Simulation summary

1L-MoSSe (S side down) contacted by Hf(10-10) was studied in r2SCAN+rVV10 (remark: the sheet didn't stay whole), where its work of adhesion W_adh for rigid separation equals 6.155 J/m², its vertical distance between the monolayer and the surface equals 1.303 Å, its contact work function equals 4.005 eV and its ΔE_vac on adding the sheet equals 0.679 eV. Cu3GdO8Pb2Sr2 (space group P4/mmm, No. 123) was studied in r2SCAN+U, where its Pb 6s electron count per atom (filled states) equals 1.8, its occupied Pb 6s band centre relative to the VBM equals -6.65 eV, its Pb 6p electron count per atom (filled states) equals 1.2, its occupied Pb 6p band centre relative to the VBM equals -3.24 eV, its Gd 5d electron count per atom (filled states) equals 1.2 and its occupied Gd 5d band centre relative to the VBM equals -3.71 eV. Within DFT-r2SCAN, GdAu2In (space group Fm-3m) is found to have a mean Bader charge on gadolinium atoms of 1.66 e, a mean Bader charge on gold atoms of -1.03 e and a mean Bader charge on indium atoms of 0.41 e. Cu2NiS4Sb (space group I-42m, No. 121) was studied in DFT-r2SCAN, where its calculated density equals 4.70 g/cm^3. AsMgNaO4 (space group I-4, No. 82) was studied in DFT (LDA), where its enthalpy of formation equals -2.18 eV per atom. Ni replacing Ti at the interface between C49-TiSi2(131) and Si(111) (incorporated dose: 0.65x10^14 at/cm2) was studied in DFT-r2SCAN (remark: another sort of site lies lower; a nearly equal site gives another shift; an idealized interface; this method failed its lab check), where its impurity segregation energy at the interface with respect to the C49-TiSi2 bulk equals -1.31 eV and its electron Schottky barrier height shift, doped minus undoped equals 0.00 eV. Within DFT-r2SCAN, a random alloy of Nb3Te0.5Ga0.5 (space group Pm-3n) is found to have a ΔH_mix of -20.7 meV/atom, an alloy interaction parameter of -0.331 eV per shared site, a calculated density of 8.81 g/cm^3 and a relative volume of mixing ΔV_mix/V_Vegard of 0.2 %. Fe2O2(TeO3) (space group P21/c) (at 600 K) was studied in r2SCAN+U, where its median MFP of heat-carrying phonons equals 26 nm, its median speed of heat-carrying phonons equals 2.8 km/s and its median heat-carrier lifetime equals 7.6 ps. Within r2SCAN+SOC, BCrPt (space group Cmcm, No. 63) is found to have a m_orb(B) for M ∥ b of 0.001 μ_B and an orbital moment μL of B for spins parallel to the a axis of 0.002 μ_B. Within r2SCAN+rVV10, Fd-3m ZnGa2O4(100) on Fd-3m Ge(100) is found to have a shortest interfacial contact distance of 1.75 Å and an interface dipole (ID) of 1.06 eV. Within DFT-r2SCAN, H8La2Sr (space group Immm, No. 71) is found to have a distance to the convex hull of 0.0 meV/atom, an energy of cohesion of 3.26 eV per atom and a calculated density of 4.60 g/cm^3. Within DFT-r2SCAN, HfPtZn11 (space group C2/m, No. 12) is found to have a reflection dip wavelength λ_dip of 480 nm and a reflectivity at the bottom of the spectral dip of 52 %.